HSE06 gives the (010) surface of Ba2Al6O11 [Pnnm] (ending in 2 Al over O, from the bulk band edges) a surface ionisation energy of 7.5 eV.

r2SCAN+SOC gives the B_{i}⁰ defect in Zr3NiAuCuAl3 [P3] (27-atom cell) an electronic density of states near the Fermi level (within about 0.4 eV) of 0.472 states/eV per atom.